Calculated properties

We ran r2SCAN meta-GGA on K4PtHf4O12 in No. 164 and found that its magnetic moment is 0.00 μB per atom.

When Cs2PtTe8Se8 in P-4b2 is calculated with r2SCAN+rVV10, the magnetic moment is 0.00 μB per atom.

When Ti5Co6Pd in No. 65 is calculated with r2SCAN meta-GGA, the magnetic moment is 0.00 μB per atom.

We ran DFT (PBEsol) on MgFeAs in No. 129 and found that its magnetic moment is 0.00 μB per atom.

We ran r2SCAN+rVV10 on Sb(BO3)(TeO3) in No. 2 and found that its magnetic moment is 0.00 μB per atom.

When BaRuSbO6 in No. 149 is calculated with DFT-LDA, the magnetic moment is 0.29 μB per atom.

We ran r2SCAN+D4 on C10H24Cu2N4O8 in No. 2 (remark: not the ground state) and found that its magnetic moment is 0.04 μB per atom.

When Sr2Cu(PO4)2 in C2/m is calculated with r2SCAN meta-GGA, the magnetic moment is 0.00 μB per atom.

We ran r2SCAN meta-GGA on W2Co3Rh3 in No. 187 and found that its magnetic moment is 0.00 μB per atom.

When FeC6N2H4Br2 in Pmc21 is calculated with r2SCAN+rVV10, the magnetic moment is 0.00 μB per atom.

We ran r2SCAN+U+rVV10 on Cs2CaMnCl6 in No. 225 and found that its magnetic moment is 0.00 μB per atom.

We ran r2SCAN meta-GGA on YNiO3 in No. 62 and found that its magnetic moment is 0.20 μB per atom.

We ran r2SCAN+rVV10 on InNbO2F2 in No. 29 and found that its magnetic moment is 0.00 μB per atom.

When HgZn2Te3 in No. 9 is calculated with HSE06 hybrid DFT, the magnetic moment is 0.00 μB per atom.

When HoErOsB6 in No. 55 is calculated with r2SCAN+rVV10 (remark: 4f moments left out), the magnetic moment is 0.00 μB per atom.

When KAm(SO4)2 in P-1 is calculated with r2SCAN meta-GGA, the magnetic moment is 0.50 μB per atom.

When LaIr2Sb2 in No. 129 is calculated with r2SCAN meta-GGA, the magnetic moment is 0.08 μB per atom.

When a Sc3RhCo2Ge3(010) slab in No. 38 (5.5 Å thick layer) is calculated with r2SCAN+rVV10, the magnetic moment is 0.36 μB per atom.

When Cr8O21 in P-1 is calculated with r2SCAN+U, the magnetic moment is 0.00 μB per atom.

When LiOsCl6 in No. 2 is calculated with r2SCAN meta-GGA, the magnetic moment is 0.00 μB per atom.

We ran r2SCAN meta-GGA on Ba2NiAs2 in No. 15 and found that its magnetic moment is 0.00 μB per atom.

We ran r2SCAN meta-GGA on V4O7 in P-1 and found that its magnetic moment is 0.55 μB per atom.

We ran r2SCAN meta-GGA on Rh2CdSi in P4/mmm and found that its magnetic moment is 0.00 μB per atom.

When KZn(SO4)F in No. 15 is calculated with r2SCAN meta-GGA, the magnetic moment is 0.00 μB per atom.